[r²SCAN] NiRaNaGe (space group Cmcm): E_form = -0.29 eV per atom
[r²SCAN] Al₂Mg (space group Fd-3m): E_form = -0.01 eV per atom
[HSE06+D3] GaTeI (space group Pnnm): E_form = -0.48 eV per atom
[r²SCAN] Ca6Nb2S11 (space group P-3): E_form = -1.81 eV per atom
[r²SCAN] FeNa₅S₄ (space group P2₁/m): E_form = -1.14 eV per atom
[r2SCAN+rVV10] Ca2BrClF2 (space group P4mm): E_form = -3.46 eV per atom
[r2SCAN+U] Co₄Sr₄O₉ (space group P2/m): E_form = -2.05 eV per atom
[r2SCAN+rVV10] K3Sb7 (space group R3m): E_form = -0.30 eV per atom
[r2SCAN+rVV10] stannous iodide (space group P4₂/mmc): E_form = -0.49 eV per atom [observed: SnI2 (C2/m): formation enthalpy = -34.3 kcal/mol, or -0.496 eV/atom (298 K)]
[r2SCAN+rVV10] Cu₂RbI₃ (space group Pnma): E_form = -0.69 eV per atom
[r2SCAN+rVV10] Tl₅Ca₃ (space group Cmcm): E_form = -0.42 eV per atom
[GGA-PBE] Al₃Li₇SiAs (space group R3m): E_form = -0.35 eV per atom